DFT results

Calculations on CsCl-type CsBr [Pm-3m] with r²SCAN yield a m_e* of 0.32 m_e.
Calculations on Mo1 Se1 Te1 [P-3m1] with r2SCAN+D4 yield a m_e* of 0.67 m_e.